Simulation summary

HSE06+D3 run on AgHg₂BSe₄ [#82] finished: volume of the conventional unit cell = 368.5 Å³, number of formula units Z = 2
PET-OMat-S (machine-learned potential) run on ordered Zr₂.₅Ti₀.₅Sn [#139] finished: cell volume V = 347.8 Å³, number of atoms in the cell = 16
PBEsol run on La3Y3PSb5 [P1] finished: cell volume (Z = 1) = 358.1 Å³
HSE06 run on InAlP₂ [#31] finished: unit-cell volume = 183.2 Å³, number of formula units Z = 2, volume per atom = 22.90 Å³
SCAN+rVV10 run on Ag₂Te₂Se [#12] finished: unit cell volume (10 atoms) = 255.5 Å³
PBEsol run on Ga₃In₂Sb₅ [#160] finished: conventional cell volume (hexagonal axes) = 928.8 Å³, number of formula units Z = 3, volume per atom = 30.96 Å³
r2SCAN+U run on double perovskite Sr₂FeSbO₆ [#14] finished: unit cell volume (Z = 2) = 249.6 Å³
PBEsol run on α-cristobalite-like CO₂ [#92] finished: unit cell volume (12 atoms) = 90.61 Å³
PET-MAD-S 1.6 (machine-learned potential) run on KTlCdSnTe₄ [#23] finished: volume of the conventional unit cell = 548.8 Å³, number of atoms in the cell = 16
r2SCAN run on GaAlAsSb [P3m1] finished: unit cell volume = 103.2 Å³, number of formula units Z = 1
EAM (force field) run on Ta₂W₃Al₆ [#38] (remark: doubtful: it relaxed to a cell whose proportions differ from the given one's by over 8%) finished: unit cell volume = 389.6 Å³, number of atoms in the cell = 22, volume per atom = 17.71 Å³
r2SCAN run on Zr₃ON [#12] finished: cell volume = 288.6 Å³, number of atoms in the cell = 20, volume per atom = 14.43 Å³
MEAM (force field) run on Ti7Ni [I4/mmm] (remark: doubtful: it relaxed to a cell whose proportions differ from the given one's by over 8%) finished: cell volume = 264.8 Å³, number of formula units Z = 2
PBE+U run on EuTl3Si7 [R-3c] finished: unit-cell volume (hexagonal axes, Z = 6) = 1795 Å³
PET-OMat-S (machine-learned potential) run on Sr₂FeBiO₆ [#225] (remark: not the ground state) finished: conventional cell volume = 555.6 Å³, number of atoms in the cell = 40
r2SCAN run on LiBO₂ [#92] finished: cell volume (Z = 4) = 115.8 Å³
r2SCAN run on ZrCoZn [#63] finished: volume of the conventional unit cell = 182.4 Å³, number of formula units Z = 4
r2SCAN run on LaIrGe₂ [#63] finished: unit cell volume = 333.8 Å³, number of formula units Z = 4
r2SCAN run on Li7MgCd4GaGe3O16 [P1] finished: cell volume (32 atoms) = 377.3 Å³
r2SCAN run on La₅Zn₂ [#72] finished: cell volume = 848.1 Å³, number of formula units Z = 4
PBE run on CoPtSSe [#187] (remark: not the ground state) finished: cell volume = 255.7 Å³, number of formula units Z = 4
PBE run on Bi₇O₅F₁₁ [#5] finished: unit cell volume (Z = 2) = 720.4 Å³
PBE+D3(BJ) run on AlB₃P₄ [#25] finished: volume of the conventional unit cell = 135.6 Å³, number of atoms in the cell = 8
r2SCAN run on GdHf₁₆V(CN₂)₉N₁₈ [#143] finished: unit cell volume (Z = 1) = 781.8 Å³, volume per atom = 12.41 Å³
PBE+D3 run on BiAuH₂F₂ [#160] finished: unit cell volume (hexagonal axes) = 270.8 Å³, number of formula units Z = 3, volume per atom = 15.04 Å³
PET-OMAD-S (machine-learned potential) run on SnCdSSe [#160] finished: conventional cell volume (hexagonal axes, Z = 3) = 275.6 Å³, volume per atom = 22.96 Å³
r2SCAN run on CuZn₂GaTe₄ [#31] finished: cell volume V (Z = 2) = 447.2 Å³
PBEsol run on YCo3Al2 [P6/mmm] finished: unit cell volume (6 atoms) = 85.74 Å³, volume per atom = 14.29 Å³
PET-MAD-S 1.6+D3(BJ) (machine-learned potential) run on ordered Cd₀.₈Hg₀.₂S [#44] finished: cell volume = 502.8 Å³, number of atoms in the cell = 20
r2SCAN+rVV10 run on Cs₄I₃Cl [#123] finished: volume of the unit cell = 351.1 Å³, number of formula units Z = 1
HISS run on Ta3OsRu2Fe3Zn3 [Imm2] (remark: doubtful) finished: unit cell volume = 344.1 Å³, number of formula units Z = 2
SevenNet-l3i5 (machine-learned potential) run on 2H Cu₃Al martensite finished: unit cell volume = 99.12 Å³, number of atoms in the cell = 8, volume per atom = 12.39 Å³